Calculations on SrHgSn in P63mc with r²SCAN+rVV10+SOC yield a unit-cell volume (6 atoms) of 169.7 Å³ and a volume per atom of 28.29 Å³. Calculations on CsKLi2Cl4 in I-4 with r²SCAN+rVV10 yield a unit-cell volume (16 atoms) of 432.3 Å³. Calculations on Y$_{3}$Ag$_{2}$In in P4/mmm with PET-OMAD-S (machine-learned potential) yield a unit-cell volume of 143.1 Å³ and a number of atoms in the cell of 6. With DFT (PBE), we obtain for CaFe4P2 in P42/mnm a unit-cell volume (Z = 2) of 178.1 Å³. With hybrid DFT (HSE06), we obtain for Li2LaAlO4 in I-42m a unit-cell volume (Z = 2) of 178.7 Å³. Calculations on KO$_{3}$Br in R3m with PET-MAD-S 1.6+D3(BJ) (machine-learned potential) yield a unit-cell volume (hexagonal axes, Z = 3) of 248.5 Å³. With r²SCAN+rVV10, we obtain for Cs4FeO2I2 in Immm a unit-cell volume (36 atoms) of 1441 Å³. Calculations on Fe$_{2}$Al$_{3}$ in P$\bar{3}$m1 with DFT-LDA yield a unit-cell volume (Z = 1) of 67.55 Å³.